Simulation summary

When KTl2NpCl8 (P2/m, no. 10) is calculated with r2SCAN+rVV10, the Tl atomic magnetic moment μ(Tl) is -0.12 Bohr magnetons and the Np atomic magnetic moment μ(Np) is 2.81 Bohr magnetons.